Q: What does HSE06 with spin–orbit coupling give for tetragonal Ga4SnSb2Se (I-42m, No. 121)?
A: The Seebeck coefficient S_a of the undoped material at 300 K is -717 μV/K, the Seebeck coefficient S_a of the undoped material at 600 K is -350 μV/K, the Seebeck coefficient S_a of the undoped material at 900 K is -247 μV/K, the intrinsic Seebeck coefficient along the c axis at 300 K is -653 μV/K, the intrinsic Seebeck coefficient along the c axis at 600 K is -347 μV/K and the intrinsic Seebeck coefficient along the c axis at 900 K is -237 μV/K.

Task: estimate the DFT-PBEsol result for a neutral Al vacancy (9-fold site) in Ti6Rh7Al16 (Fm-3m) (29-atom cell).
Answer: mean density of states in a window of roughly ±0.4 eV centred on E_F 0.657 states/eV per atom